First-principles data

At the r²SCAN+rVV10 level, rock-salt MgO (100) deposited on hexagonal CdSe (10-10) shows a work of separation of 0.353 J/m², a shortest distance across of 2.33 Å and an interface dipole of -1.14 eV.